[r2SCAN] rhombohedral Sn2Ti3O8 [R-3m]: magnetic moment per formula unit = 0.00 μB